Simulation summary

Pd2Au6Al in C2/m, monoclinic was studied in r2SCAN, where its plasma frequency equals 6.59 eV, its rms Fermi velocity equals 9.54 ×10⁵ m/s, its resistivity times mean free path equals 11.3 ×10⁻¹⁶ Ω m², its lowest plasma frequency equals 6.43 eV, its highest plasma frequency equals 6.81 eV and its resistivity times mean free path along best axis equals 10.5 ×10⁻¹⁶ Ω m².

TiPdCu2Zn in P2_1/m, monoclinic was studied in r2SCAN, where its plasma frequency equals 3.06 eV, its rms Fermi velocity equals 3.07 ×10⁵ m/s, its resistivity times mean free path equals 18.2 ×10⁻¹⁶ Ω m², its lowest plasma frequency equals 2.35 eV, its highest plasma frequency equals 3.85 eV and its resistivity times mean free path along best axis equals 12.2 ×10⁻¹⁶ Ω m².

Within r2SCAN, Ca3Pt2Ag in P4/mmm is found to have a plasma frequency of 5.19 eV, a rms Fermi velocity of 9.27 ×10⁵ m/s, a resistivity times mean free path of 17.9 ×10⁻¹⁶ Ω m², a lowest plasma frequency of 4.96 eV, a highest plasma frequency of 5.31 eV and a resistivity times mean free path along best axis of 17.0 ×10⁻¹⁶ Ω m².

Zn5Ge in Cmmm, orthorhombic was studied in r2SCAN, where its plasma frequency equals 9.75 eV, its rms Fermi velocity equals 13.9 ×10⁵ m/s, its resistivity times mean free path equals 7.44 ×10⁻¹⁶ Ω m², its lowest plasma frequency equals 9.54 eV, its highest plasma frequency equals 9.90 eV and its resistivity times mean free path along best axis equals 7.18 ×10⁻¹⁶ Ω m².

Sc5In2Si2 in Cmce, orthorhombic was studied in r2SCAN, where its plasma frequency equals 2.37 eV, its rms Fermi velocity equals 2.28 ×10⁵ m/s, its resistivity times mean free path equals 22.9 ×10⁻¹⁶ Ω m², its lowest plasma frequency equals 1.47 eV, its highest plasma frequency equals 2.83 eV and its resistivity times mean free path along best axis equals 18.5 ×10⁻¹⁶ Ω m².

ScMn2Sn2 in I4/mmm was studied in r2SCAN, where its plasma frequency equals 3.58 eV, its rms Fermi velocity equals 5.02 ×10⁵ m/s, its resistivity times mean free path equals 22.1 ×10⁻¹⁶ Ω m², its lowest plasma frequency equals 3.34 eV, its highest plasma frequency equals 4.01 eV and its resistivity times mean free path along best axis equals 17.0 ×10⁻¹⁶ Ω m².

Within r2SCAN, La3Ni2Zn2 in C2/m, monoclinic is found to have a plasma frequency of 3.05 eV, a rms Fermi velocity of 2.96 ×10⁵ m/s, a resistivity times mean free path of 16.8 ×10⁻¹⁶ Ω m², a lowest plasma frequency of 2.74 eV, a highest plasma frequency of 3.21 eV and a resistivity times mean free path along best axis of 14.8 ×10⁻¹⁶ Ω m².

NbNiCu in Immm, orthorhombic was studied in r2SCAN, where its plasma frequency equals 5.44 eV, its rms Fermi velocity equals 4.61 ×10⁵ m/s, its resistivity times mean free path equals 8.16 ×10⁻¹⁶ Ω m², its lowest plasma frequency equals 5.14 eV, its highest plasma frequency equals 5.98 eV and its resistivity times mean free path along best axis equals 7.39 ×10⁻¹⁶ Ω m².